[r²SCAN] Sc3CoGa5 (Amm2): energy above hull = 49 meV/atom, cohesive energy = 4.05 eV/atom, states at Fermi level = 0.22 per eV per atom, unenhanced Sommerfeld coefficient = 4.68 mJ/(mol K²), density = 5.92 g/cm³
[r²SCAN] VRh2Pt8 (C2/m): energy above hull = 21 meV/atom, cohesive energy = 5.77 eV/atom, states at Fermi level = 1.12 per eV per atom, unenhanced Sommerfeld coefficient = 28.9 mJ/(mol K²), density = 18.52 g/cm³, formation energy with spin-orbit coupling = -0.221 eV/atom
[r²SCAN] Y6IrSn2 (P-62m): energy above hull = 46 meV/atom, cohesive energy = 5.00 eV/atom, states at Fermi level = 0.76 per eV per atom, unenhanced Sommerfeld coefficient = 16.11 mJ/(mol K²), density = 6.42 g/cm³, formation energy with spin-orbit coupling = -0.734 eV/atom
[r²SCAN] CoNi2Pd6 (Fmmm): energy above hull = 4 meV/atom, cohesive energy = 4.31 eV/atom, states at Fermi level = 0.79 per eV per atom, unenhanced Sommerfeld coefficient = 16.83 mJ/(mol K²), density = 10.97 g/cm³
[r²SCAN] Ag2ZnGa (Imm2): energy above hull = 30 meV/atom, cohesive energy = 2.52 eV/atom, states at Fermi level = 0.25 per eV per atom, unenhanced Sommerfeld coefficient = 2.36 mJ/(mol K²), density = 8.97 g/cm³
[r²SCAN] Hf5Co2In4 (Pbam): energy above hull = 0.0 meV/atom, cohesive energy = 4.96 eV/atom, states at Fermi level = 0.21 per eV per atom, unenhanced Sommerfeld coefficient = 5.6 mJ/(mol K²), density = 11.56 g/cm³, formation energy with spin-orbit coupling = -0.343 eV/atom
[r²SCAN] LaCo2 (P6/mmm): energy above hull = 52 meV/atom, cohesive energy = 4.46 eV/atom, states at Fermi level = 0.28 per eV per atom, unenhanced Sommerfeld coefficient = 1.95 mJ/(mol K²), density = 7.19 g/cm³
[r²SCAN] Ta4CuSi (I422): energy above hull = 0.0 meV/atom, cohesive energy = 7.10 eV/atom, states at Fermi level = 0.53 per eV per atom, unenhanced Sommerfeld coefficient = 7.44 mJ/(mol K²), density = 14.15 g/cm³, formation energy with spin-orbit coupling = -0.375 eV/atom
[r²SCAN] RbB6 (Pm-3m): energy above hull = 0.0 meV/atom, cohesive energy = 5.42 eV/atom, states at Fermi level = 0.19 per eV per atom, unenhanced Sommerfeld coefficient = 3.08 mJ/(mol K²), density = 3.22 g/cm³
[r²SCAN+rVV10] Na2AgUSe4 (P2/m): energy above hull = 39 meV/atom, cohesive energy = 3.91 eV/atom, states at Fermi level = 0.45 per eV per atom, unenhanced Sommerfeld coefficient = 8.40 mJ/(mol K²), density = 6.08 g/cm³, formation energy with spin-orbit coupling = -1.142 eV/atom
[r²SCAN+rVV10] CsGdCuS3 (Cmcm): energy above hull = 42 meV/atom, cohesive energy = 4.56 eV/atom, states at Fermi level = 0.44 per eV per atom, unenhanced Sommerfeld coefficient = 6.24 mJ/(mol K²), density = 4.73 g/cm³
[r²SCAN] VMn2Al5 (I4/mmm): energy above hull = 31 meV/atom, cohesive energy = 3.94 eV/atom, states at Fermi level = 0.39 per eV per atom, unenhanced Sommerfeld coefficient = 7.36 mJ/(mol K²), density = 4.37 g/cm³
[r²SCAN] TiTcRhSn (F-43m): energy above hull = 0.0 meV/atom, cohesive energy = 5.54 eV/atom, states at Fermi level = 0.03 per eV per atom, unenhanced Sommerfeld coefficient = 0.24 mJ/(mol K²), density = 9.80 g/cm³, formation energy with spin-orbit coupling = -0.625 eV/atom
[r²SCAN] Y2Ag2Zn (P4/mbm): energy above hull = 120 meV/atom, cohesive energy = 3.33 eV/atom, states at Fermi level = 0.93 per eV per atom, unenhanced Sommerfeld coefficient = 11.00 mJ/(mol K²), density = 6.66 g/cm³
[r²SCAN] NiCu2Zn (P4/mmm): energy above hull = 6 meV/atom, cohesive energy = 3.60 eV/atom, states at Fermi level = 0.25 per eV per atom, unenhanced Sommerfeld coefficient = 2.32 mJ/(mol K²), density = 9.06 g/cm³
[r²SCAN] LaIr2Zn5 (Immm): energy above hull = 72 meV/atom, cohesive energy = 3.58 eV/atom, states at Fermi level = 0.33 per eV per atom, unenhanced Sommerfeld coefficient = 6.32 mJ/(mol K²), density = 9.85 g/cm³, formation energy with spin-orbit coupling = -0.382 eV/atom
[r²SCAN+rVV10] NiPt2Te6 (C2/m): energy above hull = 35 meV/atom, cohesive energy = 3.91 eV/atom, states at Fermi level = 0.32 per eV per atom, unenhanced Sommerfeld coefficient = 6.75 mJ/(mol K²), density = 8.63 g/cm³, formation energy with spin-orbit coupling = -0.319 eV/atom
[r²SCAN] TiCoRuSi (F-43m): energy above hull = 90 meV/atom, cohesive energy = 5.83 eV/atom, states at Fermi level = 0.32 per eV per atom, unenhanced Sommerfeld coefficient = 3.04 mJ/(mol K²), density = 7.78 g/cm³
[r²SCAN] Mn3Co (P4/mmm): energy above hull = 73 meV/atom, cohesive energy = 3.70 eV/atom, states at Fermi level = 0.67 per eV per atom, unenhanced Sommerfeld coefficient = 6.32 mJ/(mol K²), density = 7.19 g/cm³
[r²SCAN] Ag14ZnSi (Amm2): energy above hull = 62 meV/atom, cohesive energy = 2.84 eV/atom, states at Fermi level = 0.30 per eV per atom, unenhanced Sommerfeld coefficient = 11.4 mJ/(mol K²), density = 9.83 g/cm³
[r²SCAN] Ni2Pt5B4 (C2/m): energy above hull = 84 meV/atom, cohesive energy = 5.88 eV/atom, states at Fermi level = 0.32 per eV per atom, unenhanced Sommerfeld coefficient = 8.2 mJ/(mol K²), density = 14.81 g/cm³, formation energy with spin-orbit coupling = -0.178 eV/atom
[r²SCAN] MgNbCo2 (Fm-3m): energy above hull = 12 meV/atom, cohesive energy = 4.45 eV/atom, states at Fermi level = 0.35 per eV per atom, unenhanced Sommerfeld coefficient = 3.28 mJ/(mol K²), density = 7.00 g/cm³
[r²SCAN] HfSbS (C2/m): energy above hull = 80 meV/atom, cohesive energy = 5.01 eV/atom, states at Fermi level = 0.30 per eV per atom, unenhanced Sommerfeld coefficient = 2.10 mJ/(mol K²), density = 7.81 g/cm³, formation energy with spin-orbit coupling = -1.059 eV/atom
[r²SCAN] FePtAl2 (P4/mmm): energy above hull = 99 meV/atom, cohesive energy = 5.05 eV/atom, states at Fermi level = 0.27 per eV per atom, unenhanced Sommerfeld coefficient = 2.60 mJ/(mol K²), density = 9.35 g/cm³, formation energy with spin-orbit coupling = -0.651 eV/atom